compound  space group  method  unit cell volume (Z = 2) [Å³]  volume per atom [Å³]
CuAu2AsSe4  I-42m  hybrid DFT (HSE06)  388.4  24.27